First-principles data

Q: What does hybrid DFT (HSE06) give for Sc<sub>4</sub>AgNi<sub>2</sub>Zn (space group R-3m, No. 166)?
A: The theoretical bandgap is 0.0 eV.

Task: estimate the hybrid DFT (HSE06) result for Pb7Fe7F34 (space group P-1).
Answer: theoretical bandgap 1.6 eV

Q: What does hybrid DFT (HSE06) give for Au<sub>2</sub>Cl<sub>3</sub> (space group Fdd2, No. 43)?
A: The theoretical bandgap is 1.1 eV.

Q: What does DFT (r2SCAN) give for ScGeF<sub>7</sub> (space group P2<sub>1</sub>/m, No. 11)?
A: The theoretical bandgap is 6.1 eV.

Q: What does DFT (r2SCAN) give for Eu<sub>2</sub>Au<sub>3</sub>Al<sub>4</sub>Si<sub>2</sub> (space group Cmmm, No. 65)?
A: The theoretical bandgap is 0.0 eV.

Task: estimate the DFT (r2SCAN) result for Zr<sub>4</sub>InGe<sub>7</sub> (space group I-4m2, No. 119).
Answer: theoretical bandgap 0.0 eV

Task: estimate the PBEsol+D3 result for Ag<sub>3</sub>AlS<sub>4</sub> (space group Amm2, No. 38).
Answer: theoretical bandgap 0.0 eV

Q: What does HISS give for PdPt<sub>2</sub>Sb<sub>2</sub> (space group R-3m, No. 166)?
A: The theoretical bandgap is 0.0 eV.

Task: estimate the DFT (PBEsol) result for potarite (PdHg) (space group P4/mmm, No. 123) (+4.5% shear, axes [100] and [001]).
Answer: theoretical bandgap 0.0 eV

Task: estimate the DD-r2SCANH with spin-orbit coupling result for PtZrO<sub>4</sub> (space group Cmmm, No. 65).
Answer: theoretical bandgap 2.3 eV

Q: What does r2SCAN+rVV10 give for NiBi<sub>2</sub> (space group Fm-3m, No. 225)?
A: The theoretical bandgap is 0.0 eV.

Task: estimate the hybrid DFT (HSE06) result for Sc2V2O7 (space group C2/m).
Answer: theoretical bandgap 1.3 eV

Q: What does HSEsol give for Mn3Co2PtNi2 (space group Fmm2) (+2.4% biaxial strain in the (001) plane)?
A: The theoretical bandgap is 0.0 eV.

Q: What does hybrid DFT (HSE06) give for the (10-11) face of TiAu<sub>3</sub>Zn<sub>3</sub> (space group R-3, No. 148) (thickness t = 11.0 Å)?
A: The theoretical bandgap is 0.0 eV.

Q: What does r2SCAN+rVV10 give for RuTeSe (space group P2<sub>1</sub>3, No. 198)?
A: The theoretical bandgap is 0.5 eV.

Task: estimate the DD-RSH-CAM result for TiV<sub>2</sub>O<sub>7</sub> (space group Pa-3, No. 205).
Answer: theoretical bandgap 4.9 eV